First-principles data

Formula & Theory & Remark & Result \\
\hline
Pna21 MgSiN2(010) on P41212 TeO2(100) & r2SCAN+rVV10 & - & work of separation 1.53 J/m²; shortest distance across 1.69 Å; interface dipole 0.51 eV \\
Pm-3m TmAu(100) on I-42d ZnGeP2(100) & r2SCAN+rVV10 & this method failed a lab check: work of separation & work of separation 2.81 J/m² \\
P63/mmc Mg(0001) on I4/mmm TaNi2(001), fit 3 & r2SCAN+rVV10 & - & work of separation 3.13 J/m²; shortest distance across 2.42 Å; contact potential -1.35 eV \\
I4/mmm Hf3Te2(001) on P63/mmc Tl(10-10) & r2SCAN+rVV10 & - & work of separation 0.53 J/m²; shortest distance across 3.47 Å; contact potential 0.43 eV \\
tetragonal MgF2 (110)/cubic Si (110) interface & r2SCAN+rVV10 & - & work of separation 0.83 J/m²; shortest distance across 1.79 Å; interface dipole -0.43 eV \\
fcc Pt (110)/trigonal Ni2In3 (01-11) interface, fit 3 & r2SCAN+rVV10 & - & work of separation 3.92 J/m²; shortest distance across 2.42 Å; contact potential 1.17 eV \\
orthorhombic YSi (010)/trirutile MgTa2O6 (101) interface & r2SCAN+rVV10 & this method failed a lab check: work of separation & work of separation 1.52 J/m² \\
F-43m YNiSb(110) on Fm-3m KBr(100) & r2SCAN+rVV10 & - & work of separation 0.506 J/m²; shortest distance across 2.61 Å; interface dipole 1.90 eV \\
orthorhombic BaAg2 (011)/hexagonal Pt2B (0001) interface & r2SCAN+rVV10 & - & work of separation 2.37 J/m²; shortest distance across 2.75 Å; contact potential -3.06 eV \\
F-43m InP(110) on I4/mmm BaO2(110), fit 2 & r2SCAN+rVV10 & - & work of separation 0.561 J/m²; shortest distance across 2.22 Å; interface dipole 2.57 eV \\
tetragonal AgAlS2 (110)/trigonal BaMg2As2 (0001) interface & r2SCAN+rVV10 & - & work of separation 0.901 J/m²; shortest distance across 2.39 Å; interface dipole 1.52 eV \\
ferroelectric orthorhombic ZrO2 (100)/tetragonal AgTcO4 (001) interface & r2SCAN+rVV10 & - & work of separation 1.58 J/m²; shortest distance across 2.30 Å; interface dipole 0.267 eV \\
rutile RuO2 (101)/D03 LaMg3 (111) interface, fit 2 & r2SCAN+rVV10 & - & work of separation 5.44 J/m²; shortest distance across 1.90 Å; contact potential 2.89 eV \\
Fm-3m Au(111) on Fm-3m BaTe(100) & r2SCAN+rVV10 & this method failed a lab check: work of separation & work of separation 0.974 J/m² \\
YOF (0001)/Au (001) interface & r2SCAN+rVV10 & this method failed a lab check: a work of adhesion's change between two substrates & work of separation 0.460 J/m²; work of adhesion (at most twice the metal's surface energy) 0.464 J/m²; contact angle 132 degrees \\
Fm-3m Ag(110) on F-43m CdS(110) & r2SCAN+rVV10 & this method failed a lab check: work of separation & work of separation 1.09 J/m² \\